cubic AuZn (110) on top of cubic LiI (100) by r²SCAN+rVV10 => shortest nearest-neighbor distance across the interface 3.34 Å, interface dipole Δ 0.589 eV
AgMgGaSe3 (Cm) by r²SCAN+rVV10 => modulus of rigidity 15.2 GPa, tensile modulus 41.8 GPa, Poisson ratio 0.38, density 4.84 g/cm³, hydrostatic bulk modulus 55.5 GPa, universal elastic anisotropy (AU) 1.8
triclinic Mg2V2O7 (001) on top of trigonal BaMg2As2 (0001) by r²SCAN+rVV10 => work per unit area to separate the interface into two free surfaces 0.828 J/m2, shortest nearest-neighbor distance across the interface 1.98 Å, interface dipole Δ 0.425 eV
LiK2BO3 (C2, No. 5) by r2SCAN => electron effective mass 0.55 m0